DFT results

In2HgPbI4 (C2/m, no. 12) / r2SCAN+rVV10 / volume of the conventional unit cell 596.0 Å³ / number of formula units Z 2 / volume per atom 37.25 Å³
SnInAu2Sc2 (P-4m2, no. 115) / r2SCAN / volume of the conventional unit cell 136.1 Å³ / number of formula units Z 1 / volume per atom 22.69 Å³
Ca2HfZrSbP3 (Pm) / HSE03+SOC / conventional cell volume 181.6 Å³ / number of formula units Z 1
CdZnS2 (Cm) / PET-MAD-S 1.6 (machine-learned potential) / conventional cell volume (16 atoms) 356.1 Å³
InScN2 (R-3m, no. 166) / PET-OMAD-S+D3(BJ) (machine-learned potential) / conventional cell volume (hexagonal axes) 277.6 Å³ / number of formula units Z 6 / volume per atom 11.57 Å³
Fe21Ca2B6 (Fm-3m, no. 225) / PBE / unit cell volume (116 atoms) 1270 Å³ / volume per atom 10.95 Å³
CsCl-type MgLa / RPBE / volume of the conventional unit cell (Z = 1) 64.43 Å³ / volume per atom 32.22 Å³
MnS (Fm-3m, no. 225) / PBE (remark: not the ground state) / unit cell volume 136.6 Å³ / number of formula units Z 4
ZnKCsO2 (I4mm, no. 107) / r2SCAN / cell volume (Z = 2) 238.9 Å³ / volume per atom 23.89 Å³
MnSnO3 (R3c) / PBEsol / unit-cell volume (hexagonal axes, Z = 6) 351.5 Å³ / volume per atom 11.72 Å³
PtLa4CTe2 (R-3m, no. 166) / r2SCAN / volume of the conventional unit cell (hexagonal axes) 698.2 Å³ / number of atoms in the cell 24
Cu4Ag5 (P31m, no. 157) / PBEsol / unit cell volume 130.1 Å³ / number of atoms in the cell 9 / volume per atom 14.46 Å³
AlB3SbAs3 (Pm, no. 6) / PET-OMat-S (machine-learned potential) / volume of the conventional unit cell (8 atoms) 138.8 Å³ / volume per atom 17.35 Å³
bcc Cr / SCAN / volume of the conventional unit cell 25.04 Å³ / number of atoms in the cell 2 / volume per atom 12.52 Å³
ZrHfGe2O8 (I-4, no. 82) / PBE / volume of the conventional unit cell 255.6 Å³ / number of atoms in the cell 24
Lu3TeSe2H3 (R32) / HSE06 / unit cell volume (hexagonal axes) 448.3 Å³ / number of formula units Z 3